First-principles data

DFT (r2SCAN) run on orthorhombic Zr₅Ga (Cmmm, orthorhombic) finished: B0 = 99 GPa